DFT results

Q: What does full matrix elements in PBEsol, on HSE06's bands give for BaHo2O5Pd (P4/mbm)?
A: The electron mobility calculated with full electron–phonon matrix elements is 1.5 cm² V⁻¹ s⁻¹.